Simulation summary

orthorhombic F4K2OTe(001) (Cmcm) (outermost layer 2 F, subsurface K2TeO) was studied in DFT-r2SCAN, where its outward relaxation of surface F atoms relative to the slab center equals -0.49 Å. tetragonal BeAl2S4 (beryllium aluminum sulfide) (I-4) was studied in DFT-r2SCAN, where its valence-band hole effective mass within the ab plane equals 1.1 mₑ and its c-axis hole mass mh,c equals 2.6 mₑ. Recoil-free γ-ray resonance absorption by antimony-121 in orthorhombic Sr8Bi2Sb3 (strontium bismuth antimonide) (Cmmm) was studied in r2SCAN+rVV10, where its site-averaged isomer shift δIS (rel. to InSb) equals 1.29 mm/s. Within DFT-r2SCAN, rhombohedral Gd2Fe17C3 (gadolinium iron carbide) (R-3m) is found to have a net spin moment of 1.26 μB/atom. Cs2LiCrH6 (P-3m1) (spins alternating (10-10) planes) was studied in DFT-r2SCAN, where its net spin moment equals 0.00 μB/atom. tetragonal CsNa2CuS2 (cesium sodium copper sulfide) (I4/mmm) was studied in DFT-HSE06, where its computed direct band gap equals 3.83 eV and its computed band gap with SOC equals 3.24 eV. tetragonal Sr2Pt3SnGe4 (strontium platinum tin germanide) (P-4m2) was studied in DFT-r2SCAN, where its ħω_p (intraband, unscreened) equals 4.34 eV, its smallest eigenvalue of the unscreened plasma frequency tensor equals 2.66 eV, its ħω of the lowest plasmon equals 13.68 eV, its localized surface plasmon resonance quality factor −ε1/ε2 at 633 nm equals 0.17, its opaque-surface solar absorptance α_sol equals 41 % and its T_vis of a 10 nm film equals 30 %. CuSn2 (Pnnm) was studied in DFT-HSE06 (remark: doubtful: it includes the strain energy of another functional's geometry), where its E_f equals 0.13 eV per atom. orthorhombic AsNbSbTa (Imm2) was studied in r2SCAN+SOC, where its density of electronic states g(E) within roughly 0.4 eV on either side of the Fermi level equals 0.303 states/eV per atom. orthorhombic Zr2AlSi (zirconium aluminum silicide) (Amm2) was studied in DFT-r2SCAN, where its Wulff shape elongation equals 1, its flatness of the equilibrium crystal shape equals 1.1, its fraction of the Wulff shape covered by the predominant {hkl} family equals 53 %, its Wulff-averaged surface energy equals 1.899 J m⁻², its formation energy E_f of 5 nm NPs equals -0.496 eV per atom and its Wadell sphericity of the Wulff polyhedron equals 0.93. Within DFT-PBEsol, rhombohedral intermetallic Pt5Ni3 (R-3m) is found to have a net spin moment of 0.44 μB/atom. the Ti3B4(001) (Immm)/Cu(110) (Fm-3m) interface, lattice match 3 was studied in r2SCAN+rVV10, where its ideal work of separation (W_sep) equals 3.36 J m⁻², its minimum atom–atom distance between film and substrate equals 2.08 Å and its work function difference (film minus the substrate) equals -0.804 eV. rhombohedral perovskite GaLaO3 (+3.6% uniaxial strain along [1-100], other dimensions held) was studied in DFT-PBEsol, where its lowest optical phonon frequency at Γ (imaginary shown as negative) equals 37.83 cm^-1, its relative permittivity εr (electronic contribution, averaged over directions) equals 5.160 and its static refractive index n(0) averaged over directions equals 2.272. triclinic V9O22 (vanadium oxide) (P1) was studied in r2SCAN+U, where its minimum V–O interatomic distance equals 1.56 Å. monoclinic intermetallic CaAu2Ga5 (C2/m) was studied in DFT-r2SCAN, where its interband imaginary permittivity ε″ at 0.5 eV equals 62, its interband imaginary permittivity ε″ at 0.75 eV equals 48, its interband imaginary permittivity ε″ at 1 eV equals 41, its interband imaginary permittivity ε″ at 1.25 eV equals 43, its interband imaginary permittivity ε″ at 1.5 eV equals 40 and its interband imaginary permittivity ε″ at 2 eV equals 30. rhombohedral FrOsF6 (francium osmium fluoride) (R-3m) was studied in DFT-r2SCAN, where its E_f equals -2.41 eV per atom. Within r2SCAN+rVV10, recoil-free γ-ray resonance absorption by tin-119 in monoclinic Sn2VF6 (tin vanadium fluoride) (C2/m) is found to have a Sn isomer shift relative to CaSnO3 or SnO2 of 3.90 mm/s, a quadrupole splitting ΔEQ of Sn of 1.42 mm/s, a zz component of the Sn electric-field-gradient tensor in its principal axis system of -16.8 ×10²¹ V/m² and a quadrupole asymmetry parameter for tin of 0.34. Within DFT-r2SCAN, hexagonal LaTaSi3 (lanthanum tantalum silicide) (P63/mmc) is found to have a Si 3p PDOS per atom integrated over occupied states of 2.8 and a DOS-weighted average of E − EF over occupied Si 3p states of -3.35 eV. Mg8Ni2Ir (C2/m) was studied in DFT-r2SCAN, where its ρλ along the worst axis equals 19.4 ×10⁻¹⁶ Ω m². Within PET-OMat-S (machine-learned potential), orthorhombic intermetallic Ti2In (Cmcm) (-2.25% biaxial strain in the (001) plane, other dimensions held) is found to have a lowest optical phonon frequency at Γ (imaginary shown as negative) of 11.08 cm^-1. Within DFT-r2SCAN, HfWMn2 (P4/mmm) is found to have a zz component of the Hf electric-field-gradient tensor in its principal axis system of -2.03 ×10²¹ V/m², a quadrupole asymmetry parameter for hafnium of 0.00, a Hf quadrupolar coupling constant CQ (absolute value) of 165 MHz, a highest ν_NQR(Hf) of 35.4 MHz, a zz component of the W electric-field-gradient tensor in its principal axis system of -2.15 ×10²¹ V/m² and a quadrupole asymmetry parameter for tungsten of 0.00. Within DFT-HSE06, rhombohedral ordered InP0.75As0.25 (R3m) is found to have a computed energy band gap of 0.97 eV. InAl3As2Sb2 (R3m) was studied in MS-PBEl, where its directionally averaged hole effective mass (harmonic mean) equals 0.192 mₑ. tetragonal CaHgF4 (calcium mercury fluoride) (P4/mmm) was studied in DFT-PBEsol, where its atomic volume equals 13.8 A^3/atom.